Computed values

crystal, space group, system, functional, remark, result, experiment
BaAgScSe3, Cmcm, -, r2SCAN+rVV10, -, mean vibrational wavenumber of the Ag sublattice 98 cm⁻¹; mean vibrational wavenumber of the Ba sublattice 82 cm⁻¹; mean vibrational wavenumber of the Sc sublattice 161 cm⁻¹; mean vibrational wavenumber of the Se sublattice 134 cm⁻¹, -
CaTe2O5, P21/c, -, r2SCAN meta-GGA, -, elastic tensor component C44 19.4 GPa; elastic tensor component C55 27.1 GPa; elastic tensor component C66 7.9 GPa; elastic tensor component C15 -19.5 GPa; elastic tensor component C25 -2.1 GPa; elastic tensor component C35 -3.8 GPa, -
Sc3AlN2, #194, -, HSE06 hybrid DFT, -, calculated band-gap energy 0.00 eV, -
TbNi2In, #51, -, r2SCAN meta-GGA, -, shear modulus of elasticity 47 GPa; Young's modulus 123 GPa, -
Rb2KAlF6, #225, -, r2SCAN meta-GGA, -, effective mass of electrons 0.51 m0, -
Y12Cu5Sn, #71, -, r2SCAN meta-GGA, -, yttrium 4d density of states at the Fermi energy per eV per yttrium atom 0.81; copper 3d density of states at the Fermi energy per eV per copper atom 0.087; tin 5s density of states at the Fermi energy per eV per tin atom 0.027; tin 5p density of states at the Fermi energy per eV per tin atom 0.18, -
Ag2PdCl4, Cmce, holes, r2SCAN + spin-orbit coupling, "The undoped crystal's own electrons and holes change the coefficient by 10 μV/K or more up to 10¹⁸ per cm³ at 900 K, and the second set's often at heavier doping and lower temperature too. Those values hang on the gap, and on giving electrons and holes the same relaxation time. r2SCAN usually makes a gap too narrow. HSE06 gives these bands a gap of 2.32 eV", maximum power factor divided by relaxation time at 300 K 17 ×10¹⁰ W/(m K² s); maximum power factor divided by relaxation time at 600 K 38 ×10¹⁰ W/(m K² s); maximum power factor divided by relaxation time at 900 K 47 ×10¹⁰ W/(m K² s), -
2H-carborundum, -, applied [11-20]–[1-100] shear of +4.5%, r2SCAN meta-GGA, -, static εr 10.0, "SiC (4H, P63mc): static permittivity 10 (298 K, undoped)"
YCo4Ga8, #139, -, r2SCAN meta-GGA, -, max. atomic-sphere spin moment ms 1.09 Bohr magnetons; energy of the lowest competing magnetic order relative to the lowest altermagnetic order -0.6 meV per magnetic atom, -
BiAsTeSe2, #160, -, HSEsol, -, calculated direct gap Eg^dir 0.78 eV; ρ_calc 6.90 g cm⁻³; signed distance to the hull of all other phases (positive above) 17 meV atom⁻¹, -
AgTiTeO6, #15, -, r2SCAN meta-GGA, -, elastic tensor component C46 -1.8 GPa, -
C14H20N6O8S2Zn, #2, -, r2SCAN+rVV10 shifted to the HSE06 gap, -, "calculated absorption onset energy minus bandgap 0.03 eV; photon energy hν at the 10 per micron onset of direct absorption 2.95 eV; linear absorption coefficient (direct transitions, 589 nm) 0.00 per μm; maximum theoretical PV efficiency for a 0.5-micrometer-thick absorber (direct absorption only) 5.2 %", -
ZnCoPuO6, #163, -, r2SCAN+U, -, nearest-neighbour Co–O distance 1.91 angstrom; nearest-neighbour Pu–O distance 2.01 angstrom; nearest-neighbour Zn–O distance 2.11 angstrom, -
Ba8AuGe2, #12, -, r2SCAN meta-GGA, -, formation energy relative to the convex hull 66 meV atom⁻¹; cohesive energy 2.94 eV per atom; ρ_calc 5.10 g cm⁻³; heat of formation with spin-orbit effects included -0.441 eV per atom, -
AgMg2InS4, #121, Al-on-Mg substitution, HSE06 hybrid DFT, further charges may be stable, donor level (0/1+) above Ev 2.76 eV; donor level (0/1+) below Ec 0.06 eV, -
monoclinic ZrTe3 (10-1)/cubic HfPdSn (110) interface, -, -, r2SCAN+rVV10, this method failed a lab check: work of separation, separation work 1.85 J m-2, -